monoclinic LiNpTi2O8 (C2/m) by r2SCAN -> energy above the convex hull 79 meV/atom, cohesive energy 6.06 eV/atom, ρ 5.62 g cm⁻³, formation enthalpy with spin-orbit coupling -2.923 eV/atom
(001) tetragonal ScTa2N surface (I4/mmm) by r2SCAN -> surface energy 1.8 J/m2
TiAgAl (P63/mmc) by r2SCAN -> mean atomic volume 16 A^3/atom
monoclinic Ca2CoNpO6 (P21/c) by r2SCAN+U -> magnetic moment per atom 0.4 μ_B/atom
tetragonal NiIrSn4 (P4/mmm) by r2SCAN -> spectral reflectance R(λ) at 450 nm 55 %, spectral reflectance R(λ) at 550 nm 55 %, spectral reflectance R(λ) at 633 nm 52 %, spectral reflectance R(λ) at 650 nm 52 %
wurtzite GaN (P63mc), F at an interstitial site adjacent to Ga-site Ca (F_{i}–Ca_{Ga}) by HSE06 (remark: Ca_Ga–F_i can rearrange into a lower defect) -> E(-/2-) - E_VBM 1.32 eV, E_CBM - E(-/2-) 1.88 eV
monoclinic CaMnI4 (C2/m) by r2SCAN+U+rVV10 shifted to the HSE06 gap -> refractive index at 589 nm normal to the bc plane 2.10, RI at 589 nm (along c) 2.14, n_b(589 nm) 2.14
tetragonal Sc2NbVSi2 (P-4m2) by HSE06 -> theoretical band gap 0.0 eV